First-principles data

Calculations on Y3Zn2Si in P4/mmm with SevenNet-0 (machine-learned potential) yield a conventional cell volume (Z = 1) of 134.9 Å³ and a volume per atom of 22.49 Å³.

Calculations on SrCuSF in #129 with PET-MAD-S 1.6 (machine-learned potential) yield a cell volume (8 atoms) of 134.3 Å³.

With DFT (PBE), we obtain for yttrium nickel borocarbide (YNi$_{2}$B$_{2}$C) in #139 a cell volume V of 131.0 Å³ and a number of atoms in the cell of 12.

Calculations on Ta3VO10 in Amm2 with PET-MAD-S 1.6 (machine-learned potential) yield a volume of the conventional unit cell (Z = 2) of 455.3 Å³ and a volume per atom of 16.26 Å³.

Calculations on CrPt$_{2}$ in #8 with hybrid DFT (HSE06) (remark: doubtful) yield a cell volume V of 184.3 Å³ and a number of atoms in the cell of 12.

Calculations on MgZnGa$_{4}$O$_{8}$ in #216 with SevenNet-0 (machine-learned potential) yield a cell volume of 605.0 Å³ and a number of formula units Z of 4.

Calculations on Pb$_{4}$GeS$_{4}$Se in #160 with DFT (r2SCAN) yield a unit cell volume (hexagonal axes, 30 atoms) of 779.8 Å³.

Calculations on Cr3AlB2 in Pmmm with DFT (r2SCAN) yield a unit cell volume of 119.6 Å³ and a number of formula units Z of 2.

With MACE-MPA-0 (machine-learned potential), we obtain for Ta2WRu in P4/mmm a unit cell volume of 66.19 Å³ and a number of atoms in the cell of 4.

Calculations on Sc$_{2}$Te in #129 with TM yield a volume of the unit cell (6 atoms) of 149.3 Å³.

With DFT (r2SCAN), we obtain for Pd5Pt4Ga4 in I4/m a unit cell volume (26 atoms) of 385.1 Å³.

Calculations on PtAu2Zn3 in P4/mmm with r2SCAN+SOC yield a unit-cell volume (6 atoms) of 90.38 Å³ and a volume per atom of 15.06 Å³.

With rev-vdW-DF2, we obtain for CsVN2 in Fd-3m a volume of the conventional unit cell (Z = 8) of 586.2 Å³.

With DFT (PBEsol), we obtain for Y2MgGa2 in P4/mbm a volume of the conventional unit cell of 226.2 Å³ and a number of atoms in the cell of 10.

With DFT (r2SCAN), we obtain for yttrium borate (YBO$_{3}$) in #8 a conventional cell volume (Z = 6) of 322.8 Å³ and a volume per atom of 10.76 Å³.

With r2SCAN+rVV10, we obtain for Ca3PbN in Pnma a cell volume V of 486.0 Å³ and a number of formula units Z of 4.

With DFT (PBE), we obtain for HfTi$_{2}$N$_{3}$ in #164 a cell volume (6 atoms) of 62.10 Å³ and a volume per atom of 10.35 Å³.

With DFT (PBEsol), we obtain for Mg$_{2}$Co$_{3}$Ni$_{3}$C$_{2}$ in #47 a conventional cell volume of 105.5 Å³ and a number of formula units Z of 1.

Calculations on Sc$_{5}$HfAl$_{6}$ in #71 with DFT (r2SCAN) yield a conventional cell volume (Z = 2) of 455.5 Å³.

With DFT (PBE), we obtain for rubidium tetrafluoroaluminate (RbAlF$_{4}$) in #123 a unit cell volume of 88.94 Å³ and a number of atoms in the cell of 6.

Calculations on BaCuSn in #129 with DFT (PBE) yield a cell volume V (Z = 2) of 176.3 Å³.

Calculations on scheelite-type thulium vanadate with PET-OMat-S (machine-learned potential) yield a unit cell volume (24 atoms) of 283.0 Å³ and a volume per atom of 11.79 Å³.

Calculations on Bi$_{2}$IrSe$_{5}$ in #2 with r2SCAN+rVV10 yield a unit-cell volume of 1740 Å³ and a number of formula units Z of 8.

Calculations on Ti$_{3}$RuCN$_{3}$ in #99 with vdW-DF2 yield a unit cell volume of 83.77 Å³ and a number of formula units Z of 1.